Crystal, Symmetry, Functional, Result
Sr3Fe2PdO9, P-3m1, r2SCAN+U, electric field gradient (EFG) V_zz at iron nuclei 0.06 ×10²¹ V/m²; Fe quadrupolar asymmetry parameter η_Q 0.00
Ca4SnS5, I4, DFT-r2SCAN, bulk elastic modulus 58 GPa
Ag2WSe4, I-42m, r2SCAN+rVV10 and r2SCAN, C11 69.4 GPa; C12 12.6 GPa; C13 14.1 GPa; C33 24.2 GPa; C44 13.2 GPa; C66 10.3 GPa
"AlSb0.125P0.875/Ga0.8125Al0.1875As, pseudomorphic on GaAs(001)", -, HSE06 with spin–orbit coupling, conduction-band offset (Ga0.8125Al0.1875As minus AlSb0.125P0.875) 0.365 eV; valence-band offset (AlSb0.125P0.875 minus Ga0.8125Al0.1875As) -0.434 eV; calculated band gap E_g of AlSb0.125P0.875 1.603 eV; calculated band gap E_g of Ga0.8125Al0.1875As 1.534 eV